Task: estimate the r²SCAN result for Y3Mg3PdCuAl (P-6).
Answer: Vzz(Pd) 10.5 ×10²¹ V/m², asymmetry parameter of the electric field gradient at Pd 0.00, absolute value of the nuclear quadrupole coupling constant of palladium 167 MHz, highest nuclear quadrupole resonance frequency of palladium 50.1 MHz, Vzz(Cu) 1.53 ×10²¹ V/m² and asymmetry parameter of the electric field gradient at Cu 0.00

Task: estimate the r²SCAN with HSE06 band edges result for a substitutional Mg impurity at the Ga site in corundum-type gallium oxide (in the growth environment that most promotes this defect).
Answer: defect formation energy of the +1 charge state for EF at the valence band edge 1.75 eV, defect formation energy of the 0 charge state for EF at the valence band edge 2.21 eV and defect formation energy of the -1 charge state for EF at the valence band edge 3.23 eV

Q: What does r²SCAN+rVV10 give for Zr4GeTe4 (C2/m)?
A: The Te 5s orbital occupancy per atom is 1.7, the band center ε_5s − EF of occupied Te states is -11.96 eV, the Te 5p orbital occupancy per atom is 4.4 and the band center ε_5p − EF of occupied Te states is -3.59 eV.

Task: estimate the r²SCAN+U result for Pu2InNaCl8 (P2/m).
Answer: Cl 3p orbital occupancy per atom 5.4 and occupied Cl 3p band centre relative to the VBM -3.03 eV

Q: What does r²SCAN+rVV10 give for hexagonal WS2(0001) on cubic SiGe(110)?
A: The work of separation per unit area is 0.28 J/m², the minimum distance across the interface d_min is 3.29 angstrom and the interfacial dipole is -0.01 eV.

Task: estimate the r²SCAN result for Al2Co9Nb (P4/mmm).
Answer: Nb 4d orbital occupancy per atom 4.4, band center ε_4d − EF of occupied Nb states -3.30 eV, Co 3d orbital occupancy per atom 7.8, band center ε_3d − EF of occupied Co states -2.87 eV, Al 3p orbital occupancy per atom 2.7 and band center ε_3p − EF of occupied Al states -4.25 eV

Q: What does r²SCAN give for Fe2ZrLaGe2C (Cm)?
A: The carbon 2p density of states at the Fermi energy per eV per carbon atom is 0.12.

Q: What does LDA give for Sn2CdPb5S8 (Cm)?
A: The direction-averaged hole mass mh (harmonic mean) is 0.251 m0.

Q: What does r²SCAN+U give for GaNiTeO6 (P-31c)?
A: The total magnetic moment per atom is 0.00 Bohr magnetons per atom.

Task: estimate the r²SCAN+U result for MgZnNiTi3O9 (P3) (at 600 K).
Answer: phonon frequency below which 50% of the heat is carried for a grain size of 100 nm 86 cm^-1 and phonon frequency below which 90% of the heat is carried for a grain size of 100 nm 251 cm^-1

Q: What does r²SCAN give for Tm5Ge3C (P63/mcm)?
A: The R at λ = 450 nm is 47 %, the R at λ = 550 nm is 42 %, the R at λ = 633 nm is 40 % and the R at λ = 650 nm is 40 %.

Q: What does r²SCAN shifted to the HSE06 gap+SOC give for Cs2Hg3I8·H2O (Cm)?
A: The b-axis refractive index at 589 nm is 2.25, the principal refractive index at 589 nm (26° from a) is 2.30 and the index of refraction at 589 nm for light polarized 43° from the c-axis is 2.42.

Task: estimate the HSE result for ordered CuAlS0.5Se1.5 (C2).
Answer: lowest ω_opt(Γ) (< 0 if imaginary) 64.94 cm^-1

Q: What does N12 give for RaB2H6 (R3m)?
A: The direction-averaged hole mass mh (harmonic mean) is 1.303 m0.

Task: estimate the r²SCAN+rVV10 result for C32H28N2O6S2 (P-1).
Answer: electron band mass 5.90 m0

Q: What does r²SCAN give for chromium(III) selenide (Cr2Se3) (R-3c)?
A: The average chromium spin moment with its induced spin polarisation included is 3 μ_B.